{"formula": "NaY3SiS7", "sg": "P6_3, no. 173", "case": "(11-20) slab, top layer a half-occupied layer of Na2Si2S2, then 2 S", "xc": "DFT-r2SCAN", "calculated E_gap at the surface [eV]": 2.07}